Computed values

* CaCuSi4O10 (P4/ncc): Boltzmann equation in r2SCAN+U off-diagonal share of the phonon thermal conductivity at 300 K in an r2SCAN+U BTE calculation 41.25 %, r2SCAN+U BTE mode-averaged phonon linewidth normalized by frequency at 300 K 4.80 %